Computed values

Ba2SmSbO6 (Fm-3m) by r2SCAN (remark: 4f levels left out) → hull distance 0.0 meV per atom, D_calc 6.86 g/cm^3, formation energy with SOC -2.889 eV atom⁻¹; vs lab value: density = 6.901 g/cm³
NbTiZr2O (P4/mmm, No. 123) by r2SCAN → G 68.8 GPa, E 180 GPa, Poisson's ratio (μ) 0.30, D_calc 6.71 g/cm^3, bulk modulus 153 GPa, A^U 0.05
Y4GaSe2S (P2/m) by r2SCAN → C11 134 GPa, C12 44.6 GPa, C13 47.1 GPa, C22 116 GPa, C23 59.5 GPa, C33 124 GPa
PdNiFe2N (P4/mmm, No. 123) by r2SCAN → cell volume per atom 11.2 Å³/atom
Mg3CdO4 (Pmmm), holes by r2SCAN+SOC → 300 K Seebeck coefficient when doped to 1e+18 carriers per cubic centimeter 604 μV K⁻¹, 300 K Seebeck coefficient when doped to 1e+19 carriers per cubic centimeter 406 μV K⁻¹, 300 K Seebeck coefficient when doped to 1e+20 carriers per cubic centimeter 211 μV K⁻¹, 300 K Seebeck coefficient when doped to 1e+21 carriers per cubic centimeter 58 μV K⁻¹
V2LaCaO6 (Pm, No. 6) by HSE06 → calculated energy band gap 1.58 eV
pyrite-type lead dioxide by r2SCAN (remark: may be too low, without LO-TO splitting) → ω_max 570 1/cm
CuY3SiS7 (P63, No. 173), magnesium dopant on an yttrium site (Mg_Y) by r2SCAN with HSE06 band edges (remark: further charges may be stable) → number of unpaired electrons per defect of charge 0 1, number of unpaired electrons per defect of charge -1 0.00
tetragonal Na2HgO2 (001) with an orthorhombic CuSbS2 (100) overlayer by r2SCAN+rVV10 with HSE06 band edges → valence-band offset (film minus the substrate) 0.69 eV, conduction-band offset (film minus the substrate) -0.46 eV
alpha-VBiPbO5 by r2SCAN → min. optical phonon freq. at Γ (imag. as negative) 41.86 1/cm, orientationally averaged electronic relative permittivity εr,∞ 4.869, long-wavelength index of refraction (isotropic average) 2.207
Sr2Ca2P2O (I4/mmm) by r2SCAN → Bader volume averaged over Sr sites 20.5 Å^3, Bader volume averaged over Ca sites 12.9 Å^3, Bader volume averaged over P sites 41.3 Å^3, Bader volume averaged over O sites 15.0 Å^3
selenate jarosite RbFe3Se2O14H6 by r2SCAN+U → hull distance 0.0 meV per atom, D_calc 3.71 g/cm^3
A-type lanthana, nitrogen dopant on an oxygen site (N_O) by r2SCAN (remark: the host may rearrange around N_O(+2); N_O(+3) may not be converged) → metastable charge-state transition level (3+/2+) referenced to the VBM 0.84 eV
Er3Si5/Ge (111) stack by r2SCAN with HSE06 band edges (remark: 4f levels left out) → barrier height ΦBn 0.25 eV, barrier height ΦBp 0.41 eV
ordered Hg0.5Zn0.5O (Pna21, No. 33) by r2SCAN shifted to the HSE06 gap → n(0) 2.05, high-frequency dielectric constant ε∞ 4.20, index of refraction n for 589 nm light 2.14, long-wavelength Δn 0.316, double refraction for 589 nm light 0.363, Abbe value 12
BiAu6Mg (P4/mmm, No. 123) by r2SCAN → ΔEf -0.13 eV atom⁻¹
Al2GaSbAs2 (P1) by HSE06 → cell volume per atom 24.9 Å³/atom
In2CuSnAu2 (C2, No. 5) by MACE-MPA-0 (machine-learned potential) → cell volume per atom 21.0 Å³/atom
C9H10Cl2N2 (P-1, No. 2) by r2SCAN+rVV10 → chlorine 3p occupation number per atom 5.7, band center ε_3p − E_VBM of occupied Cl states -0.74 eV
nitinol (TiNi) (P4/nmm, No. 129) by WC → DOS within ~0.2 eV of EF 1.266 states/eV per atom, Fermi velocity averaged over the Fermi surface 1.939 10⁵ m/s
zinc-blende gallium bismuthide(210) slab by r2SCAN+rVV10 → surface formation energy 0.61 J/m2
ZnCdSSe (P-4m2, No. 115) by PBEsol → cell volume per atom 23.4 Å³/atom
NpRb2CsF6 (C2/m, No. 12) by r2SCAN+U → magnetic moment at the Np site 3.44 Bohr magnetons
Pd2Ga/BeTe (001) stack by r2SCAN with HSE06 band edges (remark: this method failed its lab check) → barrier height ΦBn 1.81 eV, barrier height ΦBp 0.60 eV